Compound; Symmetry; System; Method; Result
monoclinic intermetallic FeCo; C2/m; -; DFT-r2SCAN; "Fe 3d PDOS at E_F (states/eV/Fe atom) 0.34; Co 3d PDOS at E_F (states/eV/Co atom) 0.45"
tetragonal barium tungsten selenide (BaWSe4); I4_1/amd; -; DFT-PBEsol; formation enthalpy -0.78 eV/atom
SrPO3F; P21/c; -; GW (G0W0@r2SCAN); "calculated minimum direct band gap 9.31 eV; renormalisation factor Z at the valence-band maximum 0.81; CBM quasiparticle weight Z 0.88; calculated band gap with SOC 9.15 eV; calculated direct gap E_g,dir with spin-orbit coupling included 9.31 eV"
6H-perovskite Ba3MgSb2O9; -; nickel-on-magnesium substitution (Ni(Mg)); r2SCAN with HSE06 band edges; "charge-state transition level (+2/+1) referenced to the VBM 0.58 eV; charge-state transition level (+2/+1) under the CBM 4.24 eV; charge-state transition level (+1/0) referenced to the VBM 0.84 eV; charge-state transition level (+1/0) under the CBM 3.97 eV"